First-principles data

hexagonal Zr6RuTe2 (space group No. 189)
functional: PET-OMat-S (machine-learned potential)
unit cell volume (Z = 1): 196.4 Å³

orthorhombic Hf44TiB90 (space group No. 65)
functional: DFT (r2SCAN)
unit cell volume: 2660 Å³
number of atoms in the cell: 270
volume per atom: 9.850 Å³

tetragonal Sc5Pt9ZnSn4 (space group No. 82)
functional: DFT (r2SCAN)
volume of the conventional unit cell: 683.2 Å³
number of formula units Z: 2

tetragonal ThRh2Ge2 (space group No. 139)
functional: DFT (r2SCAN)
cell volume (10 atoms): 181.1 Å³

monoclinic BiIn2GaS6 (space group No. 15)
functional: r2SCAN+rVV10
conventional cell volume: 999.6 Å³
number of formula units Z: 4

orthorhombic barium hydroxide iodide (space group No. 62)
functional: DFT (r2SCAN)
conventional cell volume: 407.4 Å³
number of atoms in the cell: 16

hexagonal LaHSe (space group No. 194)
functional: DFT (r2SCAN)
unit cell volume (Z = 2): 118.9 Å³

orthorhombic V3C2 (space group No. 63)
functional: DFT (r2SCAN)
unit cell volume (20 atoms): 194.0 Å³

orthorhombic LiZnGe (space group No. 44)
functional: DFT (r2SCAN)
volume of the conventional unit cell (Z = 4): 197.3 Å³

hexagonal Nb4RuAlC2 (space group No. 187)
functional: MS1
conventional cell volume: 112.9 Å³
number of formula units Z: 1

orthorhombic ZrGa5 (space group No. 65)
functional: DFT (r2SCAN)
volume of the unit cell (12 atoms): 207.7 Å³

tetragonal W3MoO12 (space group No. 107)
functional: PET-MAD-S 1.6 (machine-learned potential)
unit cell volume (32 atoms): 447.6 Å³

tetragonal Pt2ZnAl (space group No. 123)
functional: AM05
cell volume V (4 atoms): 56.11 Å³

AlB2-type magnesium diboride (space group No. 191)
functional: DFT (PBE)
unit cell volume: 28.79 Å³
number of formula units Z: 1
volume per atom: 9.597 Å³

orthorhombic Nb4VZn (space group No. 38)
functional: PET-OMAD-S (machine-learned potential)
volume of the unit cell (Z = 2): 193.8 Å³

trigonal Sn4S2Se3Te3 (space group No. 156)
functional: r2SCAN+D3(BJ)
cell volume V (12 atoms): 331.5 Å³

trigonal Li2BrCl (space group No. 156)
functional: DFT (r2SCAN)
unit cell volume: 90.80 Å³
number of formula units Z: 1
volume per atom: 22.70 Å³

Pb2HfZrO6 (space group Fm-3m)
functional: DFT (r2SCAN)
unit cell volume: 567.7 Å³
number of formula units Z: 4
volume per atom: 14.19 Å³

monoclinic Cd2Si2PSbAs2 (space group No. 5)
functional: SG4
conventional cell volume: 387.2 Å³
number of formula units Z: 2

trigonal RbSnIO6 (space group No. 149)
functional: DFT (r2SCAN)
unit cell volume: 154.1 Å³
number of formula units Z: 1

BeC2 (space group P42/mnm)
functional: BEEF-vdW
cell volume: 60.77 Å³
number of atoms in the cell: 6

Nb3CrC4 (space group Pm-3m)
functional: DFT (r2SCAN)
unit-cell volume: 86.91 Å³
number of formula units Z: 1

orthorhombic VCu (space group No. 65)
functional: DFT (PBEsol)
unit cell volume (Z = 4): 98.14 Å³

trigonal CdHg2Se3 (space group No. 156)
functional: DFT (PBE)
cell volume (Z = 1): 182.5 Å³

MoSi2-type Au2Al (space group I4/mmm)
functional: DFT (PBEsol)
volume of the conventional unit cell (Z = 2): 96.69 Å³

Heusler Rh2MnGe (space group Fm-3m)
functional: RPBE
volume of the conventional unit cell: 228.2 Å³
number of formula units Z: 4

cubic Te3Se5 (space group No. 221)
functional: DFT (r2SCAN)
cell volume V: 207.6 Å³
number of atoms in the cell: 8
volume per atom: 25.95 Å³

LiBaAgS2 (space group P42/mmc)
functional: DFT (r2SCAN)
unit cell volume (10 atoms): 216.7 Å³

monoclinic Ti2WCu4Al (space group No. 11)
functional: DFT (PBEsol)
volume of the unit cell: 218.1 Å³
number of atoms in the cell: 16

CsAuTeO5 (space group C2/m)
functional: DFT (r2SCAN)
cell volume V (Z = 4): 904.3 Å³

BrCl (space group Cmcm)
functional: r2SCAN+rVV10
conventional cell volume (Z = 4): 224.9 Å³

monoclinic InGa3O6 (space group No. 8)
functional: DFT (r2SCAN)
unit cell volume: 233.6 Å³
number of formula units Z: 2
volume per atom: 11.68 Å³